Computed values

the Ti-In-Sn compound Ti$_6$InSn (#25) (superlattice, 1/1 stacking) was studied in DFT-LDA, where its DOS near E$_F$ (about ±0.4 eV) equals 1.162 states/eV per atom.
barium arsenide (Ba$_5$As$_2$) (#15) was studied in DFT-LDA, where its DOS near E$_F$ (about ±0.4 eV) equals 1.035 states/eV per atom.
MgHfBi (I4/mmm) was studied in AM05, where its DOS near E$_F$ (about ±0.4 eV) equals 0.460 states/eV per atom.
Zr12Fe6Al17Ni (C2) was studied in r²SCAN (remark: not the ground state), where its DOS near E$_F$ (about ±0.4 eV) equals 0.726 states/eV per atom, its electron spin polarization in an energy window around E$_F$ equals 2.59 % and its maximum atom-resolved spin moment equals 2.613 Bohr magnetons.
Within r²SCAN, a neutral Ir vacancy (next to 4 Co, 3 Ir and 5 Ni) in Ir-Co-Ni compound Ir$_2$Co$_5$Ni$_3$ (#8) (calculated in a cell of 30 atoms) is found to have a DOS near E$_F$ (about ±0.4 eV) of 0.942 states/eV per atom, an electron spin polarization in an energy window around E$_F$ of -50.88 %, a net spin magnetisation per cell of 38.17 Bohr magnetons and a maximum atom-resolved spin moment of 2.029 Bohr magnetons.
Al$_5$Ga$_3$P$_4$As$_4$ (#1) (-1.5% axial strain in the [100] direction) was studied in mBEEF, where its DOS near E$_F$ (about ±0.4 eV) equals 0.263 states/eV per atom.
Ge substituting for As (site 2 of 3) in In$_6$As$_5$Sb (#2) (sublattice concentration 1/10) was studied in DFT-LDA, where its DOS near E$_F$ (about ±0.4 eV) equals 0.508 states/eV per atom.
Cu$_4$ZnHgSn$_2$Se$_4$Te$_4$ (#38) was studied in r²SCAN, where its DOS near E$_F$ (about ±0.4 eV) equals 0.158 states/eV per atom.